Ba3MgSb2O9 (space group P-3m1), at 300 K by r²SCAN → frequency ω at which the normalized cumulative κ_L reaches 50% 61 cm-1, frequency ω at which the normalized cumulative κ_L reaches 90% 186 cm-1
Fr2Mg2Po3 (space group C2/m) by r2SCAN+rVV10 → formation energy -0.96 eV atom⁻¹
Gd2B3C2 (space group Cmmm), +1.5% uniaxial strain along [001] by r2SCAN-L → density of states N(E) averaged over approximately E_F ± 0.2 eV 0.302 states/eV per atom, electron spin polarization in an energy window around E_F -0.24 %, max. atomic spin moment m_s 6.782 Bohr magnetons
Ag2IrO4 (silver iridium oxide) (space group C2/m) by HSE06 → maximum absolute site-projected moment within Ir spheres 0.37 Bohr magnetons, maximum absolute site-projected moment within O spheres 0.13 Bohr magnetons
Ti2In2N (space group R-3m) by r²SCAN → λ 0.59, relative contribution of the three lowest phonon branches to λ 14 %, SC transition temperature (Tc) 3.5 K, anisotropic superconducting transition temperature 7.7 K, McMillan T_c 4.0 K, critical temperature T_c estimated with the Allen–Dynes equation 4.1 K
CsNaMgSe2 (cesium sodium magnesium selenide) (space group I-4m2) by r²SCAN → volume 30.6 A^3/atom
TiZr2MoN4 (titanium zirconium molybdenum nitride) (space group P3m1), on the lattice of TiNb2MoN4 by HSE06 → computed energy gap 0.00 eV
TlHBr (space group Immm) by PET-MAD-S 1.6 (machine-learned potential) (remark: doubtful: the cell is unstable against strain in DFT) → bulk modulus K 6 GPa
ThUO4 (thorium uranium oxide) (space group R-3m) by r2SCAN+U → magnetic moment per atom 0.33 μB per atom
Hf3TaN (hafnium tantalum nitride) (space group Pm-3m), (100)-oriented surface, HfTa termination above Hf2N and, on the other side, Hf2N termination above HfTa by r²SCAN → surface energy γ̄ (mean of top and bottom surfaces) 1.99 J m⁻², mean surface stress (f_xx + f_yy)/2 (tension positive) 2.9 N/m
intermetallic MgNiPt4Ga2 (space group P4/mmm) by r²SCAN → volume 14.2 A^3/atom
Sr2Ca2In2N (strontium calcium indium nitride) (space group I4_1/amd) by r²SCAN → λ 0.24, relative contribution of the three lowest phonon branches to λ 14 %, SC transition temperature (Tc) 0.00 K, anisotropic superconducting transition temperature 0.00 K, Sommerfeld constant γ including the electron-phonon factor (1 + λ) 5.7 mJ/(K² mol of formula units), sum of the spin-up and spin-down DOS at the Fermi energy 0.28 per eV per atom
NaPa(AsO4)2 (space group I-4m2) by HSE06 → computed energy gap 4.66 eV
Y6CoTe2 (yttrium cobalt telluride) (space group Amm2) by r2SCAN+rVV10 → avg. Bader vol. (Y) 21.1 Å3, avg. Bader vol. (Co) 33.6 Å3, avg. Bader vol. (Te) 39.3 Å3
intermetallic Sc6Co5Pt (space group Cmmm) by r²SCAN → logarithmic derivative of the magnetic moment with respect to volume 1.80, inverse volume compressibility 108 GPa
Ba2Cu6P5 (barium copper phosphide) (space group I4/mmm) by r²SCAN → formation energy -0.52 eV atom⁻¹
orpiment (As2S3) (space group P21/c), interstitial H by HSE06 → (1+/1-) thermodynamic transition level above the valence band edge 1.76 eV, (1+/1-) thermodynamic transition level below the conduction band edge 0.96 eV
amorphous Ge35As30Se35 by r2SCAN+rVV10 (remark: a learned potential made the glass) → clamped-ion relative permittivity 11.3, ε_s 16.1
Tl2Cu2MnBr6 (thallium copper manganese bromide) (space group C2/m) by r2SCAN+U+rVV10 → absolute value of the spin moment μ_S at the Mn site (SOC included) 4.52 Bohr magnetons
C4H16CoN11O3 (space group C2/c) by r2SCAN+rVV10 → ΔE(VB1–VB2) 0.00 eV
intermetallic Mn2RhIr9 (space group P4/mmm) by r²SCAN → computed energy gap 0.00 eV
RhNi2Cu2Al5 (space group P4mm), -0.5% biaxial strain in the (001) plane by HSE12s → computed energy gap 0.00 eV
CdAl2SeS3 (space group P1), at 300 K by r²SCAN → single-grain lattice thermal conductivity κ_l (a axis, 100 nm grain) 2.7 W/(m K), b-axis κ_ph within one 100 nm crystallite 2.6 W/(m K), single-grain lattice thermal conductivity κ_l (c axis, 100 nm grain) 2.8 W/(m K)
CsAsF4 (space group P2_1) by r²SCAN → mean phonon frequency ⟨ω⟩ for Cs atoms 57 cm-1, mean phonon frequency ⟨ω⟩ for As atoms 221 cm-1, mean phonon frequency ⟨ω⟩ for F atoms 263 cm-1
ZnInNS (space group R3m) by r2SCAN+rVV10 → magnetic moment per atom 0.00 μB per atom
intermetallic ZnIn (space group P6_3/mmc) by r²SCAN → principal EFG component V_zz at the Zn site -2.89 ×10²¹ V/m², zinc electric field gradient (EFG) asymmetry parameter 0.00, magnitude of the Zn quadrupole coupling constant 8.52 MHz, highest Zn NQR frequency 2.56 MHz, principal EFG component V_zz at the In site 4.72 ×10²¹ V/m², indium electric field gradient (EFG) asymmetry parameter 0.00
CaMnC (calcium manganese carbide) (space group P4/mmm) by a learned potential, on slabs that it relaxed and DFT didn't → mean surface energy γ of the equilibrium morphology (slabs relaxed by ML force field, not by DFT) 1.02 J m⁻², percentage area of the dominant form in the equilibrium habit, from slabs optimised with a machine-learned interatomic potential and not DFT 34 %, Wulff shape flatness (MLIP-relaxed slabs, no DFT relaxation) 1, Wulff shape elongation (MLIP-relaxed slabs, no DFT relaxation) 1.41, ECS sphericity from MLFF-relaxed slabs without DFT relaxation 0.94
intermetallic Y5Rh2Au2 (space group Cmce) by r²SCAN → ε_2 at 3 eV excluding the intraband (Drude) term 12, ε_2 at 5 eV excluding the intraband (Drude) term 5.0
intermetallic MgPd4Pt3 (space group C2/m) by r²SCAN → ε_2 at 3 eV excluding the intraband (Drude) term 12, ε_2 at 5 eV excluding the intraband (Drude) term 4.7
4H-SiC, S–Si complex (S_C–Si_C) by r²SCAN → (2+/1+) thermodynamic transition level above the valence band edge 2.09 eV, (1+/0) thermodynamic transition level above the valence band edge 2.34 eV
intermetallic Ti2Ta, (10-11)-oriented film, about 9 Å thick, with Sc for the outermost Ti by N12-SX → computed energy gap 0.00 eV
KNaCe2Br8 (space group P2/m) by r2SCAN+U → m*_DOS (electrons) 22 mₑ, conduction-band effective DOS at room temperature 2.5e+21 per cm³, CB1–CB2 separation within the CBM spin channel 0.01 eV, effective hole mass for density of states calculations 30 mₑ, N_V (300 K) 4.2e+21 per cm³, ΔE to next VB (same spin) 1.12 eV